{"compound": "Ga2AlPAs2", "space_group": "I-4m2", "method": "PET-MAD-S 1.6 (machine-learned potential)", "lowest zone-centre optic mode frequency (negative when imaginary) [cm^-1]": 85.40}
{"compound": "BaGa2MoS6", "space_group": "P-1", "method": "DFT (r2SCAN)", "mean atomic volume [Å3/atom]": 24.8}